Calculated properties

Calculations on Am2OI3 in C2/m with r²SCAN+rVV10 yield a calculated whole band gap of the insulating spin of 2.38 eV.
With r2SCAN meta-GGA, we obtain for iron cobalt arsenide (FeCoAs) in F-43m a calculated whole band gap of the insulating spin of 1.09 eV.
With r²SCAN+U, we obtain for Sr2CoPtO6 in P-1 a calculated whole band gap of the insulating spin of 2.15 eV.
With r2SCAN meta-GGA, we obtain for sodium palladium fluoride (Na3Pd5F12) in C2/m a calculated whole band gap of the insulating spin of 1.25 eV.
With r2SCAN meta-GGA, we obtain for americium oxide (Am9O16) in P-1 a calculated whole band gap of the insulating spin of 4.25 eV.
With r2SCAN meta-GGA, we obtain for barium yttrium palladium oxide (Ba3YPd2O9) in P63/mmc a calculated whole band gap of the insulating spin of 2.30 eV.
Calculations on sodium manganese bromide (Na3Mn2Br8) in C2/m with r²SCAN+U+rVV10 yield a calculated whole band gap of the insulating spin of 3.75 eV.
Calculations on sodium copper manganese sulfide (Na2CuMnS4) in C2 with r2SCAN meta-GGA yield a calculated whole band gap of the insulating spin of 1.25 eV.
Calculations on rubidium mercury fluoride (Rb5Hg3F12) in P-62m with r2SCAN meta-GGA yield a calculated whole band gap of the insulating spin of 3.41 eV.
Calculations on sodium manganese arsenide (Na3MnAs2) in Ibam with r2SCAN meta-GGA yield a calculated whole band gap of the insulating spin of 1.30 eV.